TiRhAs (F4̄3m), n-type carriers
functional: r2SCAN with spin–orbit coupling
remark: The undoped crystal's own electrons and holes change the coefficient by 10 μV/K or more up to 10¹⁸ per cm³ at 900 K, and the second set's often at heavier doping and lower temperature too. Those values hang on the gap, and on giving electrons and holes the same relaxation time. r2SCAN usually makes a gap too narrow. HSE06 gives these bands a gap of 1.59 eV
maximum power factor per unit relaxation time (PF/τ) for Seebeck magnitudes ≥ 100 μV/K at room temperature: 11 ×10¹⁰ W/(m K² s)

stannite CuZn2GaSe4 (I-42m), N on Se's site, in the growth that favours it most
functional: r2SCAN with HSE06 band edges
formation energy ΔEf with the Fermi level at the center of the bandgap: 2.16 eV

MgPdCuAl (F4̄3m)
functional: r²SCAN
imaginary dielectric function ε2 (interband only) at 0.5 eV: 34
imaginary dielectric function ε2 (interband only) at 0.75 eV: 9.9
imaginary dielectric function ε2 (interband only) at 1 eV: 4.0
imaginary dielectric function ε2 (interband only) at 1.25 eV: 1.9
imaginary dielectric function ε2 (interband only) at 1.5 eV: 1.2
imaginary dielectric function ε2 (interband only) at 2 eV: 2.6

Y₂Ni₄GeSb₃ (P4̄m2)
functional: r²SCAN
germanium 4p occupation number per atom: 3.0
centre of gravity of the occupied Ge 4p states with respect to the Fermi energy: -3.86 eV
antimony 5s occupation number per atom: 1.5
centre of gravity of the occupied Sb 5s states with respect to the Fermi energy: -10.49 eV
antimony 5p occupation number per atom: 3.7
centre of gravity of the occupied Sb 5p states with respect to the Fermi energy: -4.15 eV

niobium oxide dichloride (C2)
functional: r2SCAN+rVV10 shifted to the HSE06 gap
computed optical absorption onset relative to Eg: 0.20 eV
threshold energy for direct absorption of 10 per micrometer: 3.39 eV
direct contribution to the absorption coefficient at 589 nm: 1.3 per μm
ideal PCE at 0.5 μm absorber thickness (direct transitions only): 13.3 %

cristobalite-type BAsO4 (I-4), C on O's site, in the growth that favours it most
functional: r2SCAN with HSE06 band edges
remark: further charges may be stable
defect formation energy at the valence band maximum (q = +1): 3.72 eV
defect formation energy at the valence band maximum (q = 0): 6.29 eV
defect formation energy at the valence band maximum (q = -1): 11.48 eV

ilmenite-type ZnSnO3 (R-3)
functional: BLYP
formation energy: -1.5 eV per atom

Pmn2₁ WTe₂(001) on Pnma SrH₂(100)
functional: r2SCAN+rVV10
remark: this method failed a lab check: work of separation
work of separation per unit area: 0.288 J m⁻²

Ba₂In₃Ge₂ (C2/m)
functional: r²SCAN
mean Ba Bader volume: 28.4 Å³
mean In Bader volume: 30.8 Å³
mean Ge Bader volume: 29.1 Å³

Mg₃MnO₄ (Cmmm)
functional: PBEsol
remark: not the ground state; without LO-TO splitting
highest phonon wavenumber at q = 0 (without LO–TO splitting): 551 cm^-1

Ca₂Pt₄Ga₃Si (P4̄m2)
functional: r²SCAN
CIE 1976 lightness: 84
redness (a*): -1
CIELAB yellow-blue coordinate b*: 7
colour coordinate C* (CIELAB): 7

BaDy₂PdO₅ (P4/mbm), point defect v_Dy, in the growth that favours it most
functional: r2SCAN with HSE06 band edges
remark: further charges may be stable
defect formation energy at the valence band maximum (q = -1): 5.17 eV
defect formation energy at the valence band maximum (q = -2): 5.34 eV
defect formation energy at the valence band maximum (q = -3): 6.30 eV

Zr2S3 (R-3), (11-20) surface, 12.3 Å film
functional: HISS
remark: doubtful: it includes the strain energy of another functional's geometry
surface energy per unit area: 0.8 J m⁻²

luzonite-type In₃GaAs₄ (P4̄3m)
functional: r2SCAN+rVV10
B/G ratio: 1.97
speed of longitudinal sound waves: 4.36 km/s
S-wave velocity VS: 2.40 km/s
average sound velocity: 2.67 km/s
Debye temperature θD: 266 K
minimum lattice thermal conductivity: 0.57 W/mK

MnFe₂Rh₃ (P4/mmm)
functional: r²SCAN
real part ε1 of the complex permittivity for 633 nm light: 8.2
ε″(633 nm): 34

Mg3Cu2Ga3 (Cmcm)
functional: r²SCAN
Cu 3d contribution to N(EF) in states per eV per Cu atom: 0.083
Ga 4s contribution to N(EF) in states per eV per Ga atom: 0.058
Ga 4p contribution to N(EF) in states per eV per Ga atom: 0.52

TaRu3 (P-6m2)
functional: r²SCAN
reflectance at 450 nm: 73 %
reflectance at 550 nm: 70 %
reflectance at 633 nm: 68 %
reflectance at 650 nm: 68 %

Ti₄SnSe₈ (R3̄m)
functional: r²SCAN
DOS at the Fermi level (SOC included): 0.49 per eV per atom

Hf₂CBi (P6₃/mmc)
functional: r²SCAN
crystal density: 13.23 g/cm³
crystal binding energy relative to isolated atoms: 6.32 eV per atom
DOS(EF): 0.41 per eV per atom

ZnS(110)/Mo₂C interface
functional: r²SCAN
interfacial energy σ: 1.15 J m⁻²

Ba2CrO3F (P4/nmm)
functional: r2SCAN+U and HSE06
electronic part of the relative permittivity (εel): 3.73
ionic part of the relative permittivity: 10.0
refractive index n: 1.93
birefringence magnitude: 0.089
reflectance in the transparent region below the gap: 0.101
electronic polarisability: 12.4 Å³ per formula unit

Y₅PTe₅ (C2/m)
functional: r2SCAN+rVV10
absorption cross section per particle volume (C_abs/V) for a small sphere immersed in water, 400 to 700 nm: 7.2 μm²/μm³
absorption cross section per particle volume (C_abs/V) for a small sphere immersed in water, 700 to 1350 nm: 13 μm²/μm³

TlNiUS₃ (Cmcm)
functional: r²SCAN
atomic volume: 23 Å3/atom

LiPuNb₂N₄ (P2/m)
functional: r²SCAN
Nb–N nearest-neighbor distance: 2.15 Å
Li–N nearest-neighbor distance: 2.25 Å
Pu–N nearest-neighbor distance: 2.32 Å